Simulation summary

| crystal | space group | system | theory | remark | result |
|---|---|---|---|---|---|
| Al₃CuIrNiZr₃ | P6̄ | - | r²SCAN | - | mean Bader basin volume (Zr) 14.2 Å³; mean Bader basin volume (Ni) 24.7 Å³; mean Bader basin volume (Ir) 29.2 Å³; mean Bader basin volume (Cu) 21.0 Å³; mean Bader basin volume (Al) 10.6 Å³ |
| SrNaAs | P6̄2m | - | r2SCAN+rVV10 | - | shear modulus 30 GPa; Young's modulus 72 GPa |
| CaGe3Se4 | Pm | - | r2SCAN+rVV10 | - | theoretical band gap 0.7 eV |
| Pd₅MgSrP₂ | P4/mmm | - | r²SCAN | - | interband ε2 (3 eV) 8.4; interband ε2 (5 eV) 5.0 |
| CaEuBr4 | P2/m | - | r2SCAN+rVV10 | - | mean electron effective mass 0.73 electron masses |
| Zn₂Ni₃B | C2/m | - | r²SCAN | - | width of hyperbolic range 0.00 eV; mean interband ε2 from 800 to 2500 nm 30 |
| FeF3 | Pm-3m | - | r2SCAN+U | - | mean Bader basin volume (Fe) 7.1 Å³; mean Bader basin volume (F) 15.2 Å³ |
| NaGe₂VO₆ | C2/c | (100) facet, outermost layer half a layer of NaV, subsurface O, from the bulk band edges | r2SCAN+U | - | surface electron affinity 2.1 eV |
| Ba2RhPtGa6 | R-3m | - | r²SCAN | - | colour CIELAB (L*) 80; colour CIELAB (a*) -3; colour CIELAB (b*) 3; colour CIELAB (C*) 4 |
| MnLi₂P₂O₇ | P2₁/c | - | r2SCAN+U | - | nearest neighbours (P–O) 1.51 Å; nearest neighbours (Li–O) 1.92 Å; nearest neighbours (Mn–O) 2.14 Å |
| half-Heusler RhZrSb | - | electron carriers | r2SCAN+SOC | The undoped crystal's own electrons and holes change the coefficient by 10 μV/K or more up to 10¹⁸ per cm³ at 900 K, and the second set's often at heavier doping and lower temperature too. Those values hang on the gap, and on giving electrons and holes the same relaxation time. HSE06 gives these bands a gap of 1.49 eV | highest power factor over relaxation time (300 K) 19 ×10¹⁰ W/(m K² s); highest power factor over relaxation time (600 K) 57 ×10¹⁰ W/(m K² s); highest power factor over relaxation time (900 K) 95 ×10¹⁰ W/(m K² s) |
| Au5Al3 | P4/mmm | - | r²SCAN | - | interband ε2 (3 eV) 13; interband ε2 (5 eV) 4.6 |